First-principles data

Lu2ZnIn in P4/mmm; PBEsol; cell volume V (4 atoms) 87.86 Å³
SrRh2SiGe in P4/nmm; PBEsol; cell volume V 177.2 Å³; number of atoms in the cell 10
Cs2AgBiBr6 in Fm-3m; r2SCAN-L; cell volume V (Z = 4) 1461 Å³
fluorite-type NiSi2; MACE-MPA-0 (machine-learned potential); cell volume V 161.6 Å³; number of atoms in the cell 12; volume per atom 13.47 Å³
β-PtO2 in Pnnm; r2SCAN+rVV10; cell volume V (Z = 2) 63.66 Å³; volume per atom 10.61 Å³
Mg4HgO5 in P21/m; r2SCAN+rVV10; cell volume V 863.2 Å³; number of formula units Z 8; volume per atom 10.79 Å³
CrB-type NbB in Cmcm; r2SCAN+D3; cell volume V (8 atoms) 90.16 Å³
MgCu4S5 in R3m; MACE-MPA-0 (machine-learned potential); cell volume V (hexagonal axes, Z = 3) 569.3 Å³
Cu3FeSnS5 in Cm; r²SCAN; cell volume V (20 atoms) 384.4 Å³
HfZrN in Pmn21; PET-OMAD-S (machine-learned potential); cell volume V (6 atoms) 91.69 Å³; volume per atom 15.28 Å³
TiTaCu2 in Pmmm; PBEsol; cell volume V 56.34 Å³; number of formula units Z 1
Rb2KAlO3 in C2/m; r2SCAN+rVV10; cell volume V (28 atoms) 511.3 Å³; volume per atom 18.26 Å³
In3Ga2As2Bi3 in R3m; r²SCAN; cell volume V (hexagonal axes) 954.9 Å³; number of formula units Z 3
CsH5P2O6 in C2/c; r²SCAN; cell volume V 749.3 Å³; number of atoms in the cell 56
Li4CaSn4Te7 in P21/m; r2SCAN+rVV10; cell volume V 912.3 Å³; number of formula units Z 2
KBaSeI in P4/mmm; PBEsol; cell volume V 151.9 Å³; number of atoms in the cell 4; volume per atom 37.97 Å³